Q: What does HSE06 hybrid DFT give for Zr(La)-V(La) in A-type La2O3 (remark: the host may rearrange around Zr_La–v_La(0); a level of Zr_La(0) may be missing; the host may rearrange around v_La(0))?
A: The pairing energy for neutral pair from neutral constituents (positive = bound) is 4.63 eV.

Task: estimate the HSE06 hybrid DFT result for Li2ZrN2 [P-3m1].
Answer: calculated Eg^dir 3.54 eV and calculated Eg (with SOC) 2.76 eV

Q: What does r2SCAN meta-GGA give for Cu5InGe [P4/mmm]?
A: The heat of formation is 0.07 eV per atom.

Q: What does r2SCAN meta-GGA give for ThRh [Cmcm]?
A: The N(EF) with SOC is 0.59 per eV per atom.

Task: estimate the DFT (PBEsol) result for LaLu2Zn [P4mm] (in the LaSc2Zn lattice).
Answer: mean NN distance 3.044 Å and mean distance between the Lu site and its first-shell neighbors 3.288 Å

Task: estimate the HSE06 + SOC result for n-type carriers in Na3Ir(NO2)6 [R-3m] (remark: The electrons are so heavy that they may hop rather than move in bands, which the calculation assumes).
Answer: S at carrier concentration 1e+18 cm⁻³ and T = 600 K -805 uV/K, S at carrier concentration 1e+19 cm⁻³ and T = 600 K -607 uV/K, S at carrier concentration 1e+20 cm⁻³ and T = 600 K -408 uV/K and S at carrier concentration 1e+21 cm⁻³ and T = 600 K -205 uV/K

Q: What does r2SCAN meta-GGA give for CdPd2PtO6 [Cmmm]?
A: The ħω_p is 0.56 eV, the r.m.s. Fermi speed is 1.19 ×10⁵ m/s, the ρ0 × λ is 225 ×10⁻¹⁶ Ω m², the lowest plasma frequency ωp is 0.22 eV, the highest plasma frequency ωp in any direction is 0.87 eV and the resistivity–mean free path product along the best axis is 111 ×10⁻¹⁶ Ω m².

Task: estimate the r2SCAN+U+rVV10 result for CuMnI4 [I-4].
Answer: electronic density of states at the Fermi level N(EF) 0.63 per eV per atom

Task: estimate the r2SCAN meta-GGA result for La5Fe2Al3 [Cmcm].
Answer: occupation n_3p per Al atom 2.2 and mean energy of the filled aluminum 3p states measured from the Fermi level -1.59 eV

Q: What does HSE06 hybrid DFT give for Al diffusing interstitially in BN [F-43m] (zinc-blende, triply positive)?
A: The migration energy (Em) for three-dimensional transport is 2.66 eV.

Task: estimate the r2SCAN meta-GGA result for V(Zn)× in Zn2PN3 [Cmc2_1] (Zn-rich growth conditions).
Answer: energy of formation with atoms fixed at their unrelaxed positions 5.12 eV and change in net magnetic moment 2 μ_B

Task: estimate the r2SCAN meta-GGA result for ThRuAl [Pnma].
Answer: mean atomic volume 20.1 Å³/atom

Q: What does r2SCAN meta-GGA give for ZrCu4ZnAl2 [P4/mmm]?
A: The calculated VBM–CBM gap is 0.00 eV.

Task: estimate the HSE06 hybrid DFT result for HfZr2AlN [Cmcm].
Answer: D(E) averaged from about 0.4 eV below to about 0.4 eV above EF 0.394 states/eV per atom

Q: What does r2SCAN meta-GGA give for PdPtCuAl [Pmmm]?
A: The heat of formation is -0.69 eV per atom.

Task: estimate the r2SCAN meta-GGA result for MnFeAlSi [Pmmm].
Answer: ħω_p 3.24 eV, r.m.s. Fermi speed 4.00 ×10⁵ m/s, ρ0 × λ 19.6 ×10⁻¹⁶ Ω m², lowest plasma frequency ωp 2.95 eV, highest plasma frequency ωp in any direction 3.52 eV and resistivity–mean free path product along the best axis 15.9 ×10⁻¹⁶ Ω m²